Computed values

We ran DFT (PBEsol) on Rb2SnPbAsBi in Cm and found that its energy relative to the P3m1 order with 0% unlike pairs is 2.733 meV/atom.